First-principles data

formula, space group, method, result
Ba7CaCu4Ir4O24, P2, r2SCAN+U, cell volume 527.2 Å³; number of formula units Z 1
Ti4AlC2Sn, P-6m2, DFT-PBEsol, unit-cell volume (Z = 1) 112.7 Å³